Simulation summary

Compound & Space group & Method & Net magnetic moment [μB per formula unit] \\
\hline
trirutile zinc antimonate & - & hybrid DFT (HSE06) & 0.00 \\
BiSnRb3H2 & R3m & r2SCAN+rVV10 & 0.00 \\